When TaW3Ir2 (Cmmm) is calculated with LDA, the unit cell volume is 183.0 Å³, the number of atoms in the cell is 12 and the volume per atom is 15.25 Å³.
We ran GGA-PBEsol on ZrO2 (Pbcn) and found that its unit-cell volume is 146.8 Å³, its number of atoms in the cell is 12 and its volume per atom is 12.24 Å³.
When W4Ge3Si5 (Cm) is calculated with r²SCAN, the cell volume V is 336.8 Å³ and the number of formula units Z is 2.
We ran r²SCAN on Ag4Sn (I4/m) and found that its unit cell volume is 184.7 Å³ and its number of atoms in the cell is 10.